formula & symmetry & case & theory & remark & result & experimental value \\
\hline
Ni3Al on an a-Al2O3 substrate & - & - & r²SCAN & a learned potential made the glass; this method failed a lab check: effective work function on HfO₂ & effective work function 4.248 eV & - \\
lithium beryllium indium telluride (LiBe2InTe4) & I-4, tetragonal & - & HSE & - & theoretical band gap 2.02 eV & - \\
calcium nickel carbide (Ca4Ni3C5) & C2/m, monoclinic & - & r²SCAN & - & elastic constant (C46) -0.8 GPa & - \\
Li2Mg2MnFe(PO4)4 & P1 & - & r²SCAN+U shifted to the HSE06 gap & - & refractive index at 589 nm (at 24° from a) 1.71; refractive index at 589 nm (at 8° from b) 1.74; refractive index at 589 nm (at 24° from c) 1.80 & - \\
Li2CdGeSe3Te & Cm, monoclinic & - & PET-MAD-S 1.6 (machine-learned potential) & - & volume 26.0 Å³/atom & - \\
ScB2N3 & P63/m & - & r²SCAN+SOC & - & theoretical smallest direct gap 2.519 eV & - \\
Ti2Co3Si & P63/mmc & - & r²SCAN & - & interband ε2 (0.5 eV) 75; interband ε2 (0.75 eV) 59; interband ε2 (1 eV) 58; interband ε2 (1.25 eV) 44; interband ε2 (1.5 eV) 33; interband ε2 (2 eV) 25 & - \\
tantalum tungsten silicide (Ta7WSi16) & P3_121, trigonal & (01-11) surface plane & GGA-PBEsol & - & surface energy 2.31 J/m2 & - \\
LaMgInGe2 & P3m1 & - & r²SCAN & - & field gradient Vzz (La) 1.78 ×10²¹ V/m²; field gradient's asymmetry (La) 0.00; quadrupole coupling size (La) 8.89 MHz; highest NQR line (La) 1.90 MHz; field gradient Vzz (Mg) 0.61 ×10²¹ V/m²; field gradient's asymmetry (Mg) 0.00 & - \\
ZrPt9Ga2 intermetallic & P4/mmm, tetragonal & - & r²SCAN & - & elastic constant (C11) 320 GPa; elastic constant (C12) 194 GPa; elastic constant (C13) 195 GPa; elastic constant (C33) 321 GPa; elastic constant (C44) 94.1 GPa; elastic constant (C66) 96.1 GPa & - \\
TiAl3-type VPt3 & - & +3% biaxial strain parallel to (100) & BEEF-vdW & - & density of states within about 0.2 eV of the Fermi level 0.905 states/eV per atom; mean Fermi velocity 3.261 10⁵ m/s; spin polarisation near the Fermi level 36.18 %; largest spin moment on one atom 0.863 μB; energy relative to the unstrained cell 20.28 meV/atom; mean in-plane stress, positive in tension 6.813 GPa & unstrained VPt3 (phase not stated): ordered moment = 1 μB (for V, 1.7 K, atomically ordered) \\
ZnV2O6 & Pbcn & - & r²SCAN & - & elastic constant (C11) 267 GPa; elastic constant (C12) 104 GPa; elastic constant (C13) 127 GPa; elastic constant (C22) 210 GPa; elastic constant (C23) 123 GPa; elastic constant (C33) 283 GPa & - \\
K2MgSiS4 & Fddd, orthorhombic & - & r²SCAN+rVV10 & - & net moment 0.00 μB/atom & - \\
Sc2Zn3Al3 & Amm2 & - & r²SCAN & - & bulk modulus 88 GPa & - \\
CaAg2PdF6 & C2/m & - & r²SCAN & - & mean Bader charge (Ag) 0.77 e; mean Bader charge (Ca) 1.68 e; mean Bader charge (Pd) 1.10 e; mean Bader charge (F) -0.72 e & - \\
BaGeTeO6 & P312, trigonal & electron carriers & HSE06 + spin-orbit coupling & - & Seebeck coefficient at 600 K (doping 1e+18 per cm³) -491 μV/K; Seebeck coefficient at 600 K (doping 1e+19 per cm³) -296 μV/K; Seebeck coefficient at 600 K (doping 1e+20 per cm³) -123 μV/K & - \\
Cu2MgSiTe4 & I-42m & F on Te's site & HSE & - & transition level above valence band (+1/-1) 0.85 eV; transition level below conduction band (+1/-1) 0.71 eV & - \\
Ni4GeP & Pnma, orthorhombic & - & r²SCAN & - & mean Bader charge (Ni) 0.10 e; mean Bader charge (Ge) 0.05 e; mean Bader charge (P) -0.44 e & - \\
zirconium nickel silicide (ZrNi2Si2) & I4/mmm, tetragonal & - & TM & - & density of states within about 0.2 eV of the Fermi level 0.591 states/eV per atom & - \\
lanthanum yttrium carbide (LaYC2) & Pmn2_1, orthorhombic & - & the RPA on formation and cohesion (on r²SCAN's orbitals) & - & formation energy by the RPA -0.28 eV per atom & - \\
K2Mn3S4 & P2/c & (001) surface, ending in half a plane of KMn over S & r²SCAN & - & surface energy 0.63 J/m2 & - \\
Yb2O2Se & P-3m1 & - & r²SCAN & - & states at Fermi level with spin-orbit coupling 1.01 per eV per atom & - \\
SrTeO3 & C2, monoclinic & - & r²SCAN & - & energy of formation -2.10 eV/atom & - \\
NiAs2O6 & P-31m & - & r²SCAN+U & - & rms displacement at 298 K (Ni, c) 0.068 Å; rms displacement at 298 K (Ni, perpendicular to c) 0.066 Å; rms displacement at 298 K (As, c) 0.060 Å; rms displacement at 298 K (As, perpendicular to c) 0.049 Å; rms displacement at 298 K (O, c) 0.068 Å; rms displacement at 298 K (O, perpendicular to c) 0.063 Å & - \\
Fe2Co3Pt2 intermetallic & C2/m, monoclinic & - & r²SCAN & - & sizes of spin moments (with spin-orbit coupling, Fe) 3.12 μB; sizes of spin moments (with spin-orbit coupling, Co) 2.02 μB; sizes of spin moments (with spin-orbit coupling, Pt) 0.34 μB; net spin moment (with spin-orbit coupling) 12.35 μB per formula unit & - \\
Ca2MgZn4Ga3 intermetallic & P-4m2, tetragonal & - & r²SCAN & - & energy of formation -0.35 eV/atom & - \\
rubidium cerium oxide (Rb2CeO3) & C2/m, monoclinic & calculated at 300 K & r²SCAN & - & frequency below which heat is carried in 100 nm grains (50%) 80 cm-1; frequency below which heat is carried in 100 nm grains (90%) 288 cm-1 & - \\
Ba5Au4Zn intermetallic & P4/mmm, tetragonal & - & r²SCAN & - & interband ε2 (3 eV) 2.1; interband ε2 (5 eV) 4.9 & - \\
calcium tin selenide (Ca4SnSe5) & I4/m, tetragonal & - & r²SCAN+rVV10 & - & density 4.28 g/cm³; energy above competing phases 24 meV/atom; cohesive energy 4.52 eV/atom & - \\
strontium zirconium lead oxide (Sr2ZrPbO6) & P2_1/c, monoclinic & bismuth replacing zirconium (BiZr), 1 out of 4 & r²SCAN & - & substitution energy 8.48 eV & - \\
YOI & P4/nmm, tetragonal & - & r²SCAN+rVV10 & - & layer electron affinity 2.63 eV; layer thickness between outermost nuclei 5.97 Å; layer strain when freed 0.0 %; layer spacing in the crystal 9.20 Å; shortest contact between layers 4.26 Å & - \\
LiCoGa2 & Fm-3m & - & r²SCAN+rVV10 & - & shear modulus 58 GPa; Young's modulus 149 GPa & - \\